{"compound": "AgBiF2S", "space_group": "Cmcm", "method": "r2SCAN+D3(BJ)", "unit cell volume (Z = 4) [Å³]": 384.4, "volume per atom [Å³]": 19.22}
{"compound": "Li2MoS4", "space_group": "I-42m", "method": "r2SCAN+rVV10", "conventional cell volume [Å³]": 333.6, "number of formula units Z": 2}
{"compound": "Cl2Co", "space_group": "Pnnm", "method": "r2SCAN+rVV10", "volume of the conventional unit cell [Å³]": 116.2, "number of formula units Z": 2}
{"compound": "CaNiSn", "space_group": "Pnma", "method": "DFT-r2SCAN", "unit cell volume (12 atoms) [Å³]": 249.6}
{"compound": "AlN", "space_group": "F-43m", "method": "PET-OMAD-S (machine-learned potential)", "unit cell volume (Z = 4) [Å³]": 83.97}
{"compound": "Fe3SiSn", "space_group": "P-6m2", "method": "DFT-r2SCAN", "unit cell volume [Å³]": 72.45, "number of formula units Z": 1}
{"compound": "CaN2Ta", "space_group": "R-3m", "method": "DFT-r2SCAN", "cell volume V (hexagonal axes, 12 atoms) [Å³]": 145.1}
{"compound": "CrO5V", "space_group": "P4/n", "method": "r2SCAN+U+rVV10", "unit cell volume [Å³]": 167.9, "number of formula units Z": 2}